First-principles data

Cu1 Ga3 Sn4 Sr2 in P$\bar{4}$m2, tetragonal | DFT (r2SCAN) | states at the Fermi level per eV per atom of its element (Sr 4d): 0.17 | states at the Fermi level per eV per atom of its element (Cu 3d): 0.073 | states at the Fermi level per eV per atom of its element (Ga 4s): 0.069 | states at the Fermi level per eV per atom of its element (Ga 4p): 0.16 | states at the Fermi level per eV per atom of its element (Sn 5s): 0.053 | states at the Fermi level per eV per atom of its element (Sn 5p): 0.28
Au1 P1 Pt4 in C2/c, monoclinic | DFT (r2SCAN) | states at the Fermi level per eV per atom of its element (Pt 5d): 0.36 | states at the Fermi level per eV per atom of its element (Au 5d): 0.17 | states at the Fermi level per eV per atom of its element (P 3p): 0.24
B3 Ir7 Sn4 in P6$_3$/m, hexagonal | DFT (r2SCAN) | states at the Fermi level per eV per atom of its element (Ir 5d): 0.55 | states at the Fermi level per eV per atom of its element (Sn 5s): 0.051 | states at the Fermi level per eV per atom of its element (Sn 5p): 0.17 | states at the Fermi level per eV per atom of its element (B 2p): 0.099
F5 Sr2 in Ibam, orthorhombic | DFT (r2SCAN) | states at the Fermi level per eV per atom of its element (Sr 4d): 0.003 | states at the Fermi level per eV per atom of its element (F 2p): 0.13
Ru2ZnSi in Cmcm | DFT (r2SCAN) | states at the Fermi level per eV per atom of its element (Ru 4d): 1.42 | states at the Fermi level per eV per atom of its element (Zn 3d): 0.058 | states at the Fermi level per eV per atom of its element (Si 3p): 0.16
ordered Ti$_2$Ga$_{0.5}$Al$_{2.5}$ in P4/m, tetragonal | DFT (r2SCAN) | states at the Fermi level per eV per atom of its element (Ti 3d): 1.07 | states at the Fermi level per eV per atom of its element (Ga 4s): 0.010 | states at the Fermi level per eV per atom of its element (Ga 4p): 0.18 | states at the Fermi level per eV per atom of its element (Al 3p): 0.17
Ge2 Pd9 Sr1 in I4$_1$/amd, tetragonal | DFT (r2SCAN) | states at the Fermi level per eV per atom of its element (Sr 4d): 0.20 | states at the Fermi level per eV per atom of its element (Pd 4d): 0.29 | states at the Fermi level per eV per atom of its element (Ge 4s): 0.12 | states at the Fermi level per eV per atom of its element (Ge 4p): 0.29
Nb1 Pt1 Ta2 in P4$_2$/mmc, tetragonal | DFT (r2SCAN) | states at the Fermi level per eV per atom of its element (Ta 5d): 1.15 | states at the Fermi level per eV per atom of its element (Nb 4d): 1.44 | states at the Fermi level per eV per atom of its element (Pt 5d): 0.62
La2 Pd1 Zn5 in Cmcm, orthorhombic | DFT (r2SCAN) | states at the Fermi level per eV per atom of its element (La 5d): 1.08 | states at the Fermi level per eV per atom of its element (La 4f): 0.12 | states at the Fermi level per eV per atom of its element (Pd 4d): 0.11 | states at the Fermi level per eV per atom of its element (Zn 3d): 0.009
Ir2 Th1 in Fd$\bar{3}$m, cubic | DFT (r2SCAN) | states at the Fermi level per eV per atom of its element (Th 6d): 0.83 | states at the Fermi level per eV per atom of its element (Th 5f): 0.48 | states at the Fermi level per eV per atom of its element (Ir 5d): 0.72
Ca2Rh4PtSb3 in P-4m2 | DFT (r2SCAN) | states at the Fermi level per eV per atom of its element (Ca 3d): 0.39 | states at the Fermi level per eV per atom of its element (Rh 4d): 0.84 | states at the Fermi level per eV per atom of its element (Pt 5d): 1.16 | states at the Fermi level per eV per atom of its element (Sb 5s): 0.044 | states at the Fermi level per eV per atom of its element (Sb 5p): 0.51
Re1 Si3 U2 in P6$_3$/mmc, hexagonal | DFT (r2SCAN) | states at the Fermi level per eV per atom of its element (U 6d): 0.38 | states at the Fermi level per eV per atom of its element (U 5f): 2.33 | states at the Fermi level per eV per atom of its element (Re 5d): 0.37 | states at the Fermi level per eV per atom of its element (Si 3p): 0.10
Ag2 Ca2 Si1 in C2/c, monoclinic | DFT (r2SCAN) | states at the Fermi level per eV per atom of its element (Ca 3d): 0.27 | states at the Fermi level per eV per atom of its element (Ag 4d): 0.023 | states at the Fermi level per eV per atom of its element (Si 3p): 0.19
Cu1 In3 Ti12 in P4/mmm, tetragonal | DFT (r2SCAN) | states at the Fermi level per eV per atom of its element (Ti 3d): 0.79 | states at the Fermi level per eV per atom of its element (Cu 3d): 0.17 | states at the Fermi level per eV per atom of its element (In 5s): 0.011 | states at the Fermi level per eV per atom of its element (In 5p): 0.18
Fe2 Nb3 V4 in P$\bar{1}$, triclinic | DFT (r2SCAN) | states at the Fermi level per eV per atom of its element (Nb 4d): 0.64 | states at the Fermi level per eV per atom of its element (V 3d): 0.82 | states at the Fermi level per eV per atom of its element (Fe 3d): 0.68
Sc5NbCo6 in Immm | DFT (r2SCAN) | states at the Fermi level per eV per atom of its element (Sc 3d): 0.22 | states at the Fermi level per eV per atom of its element (Nb 4d): 0.53 | states at the Fermi level per eV per atom of its element (Co 3d): 0.15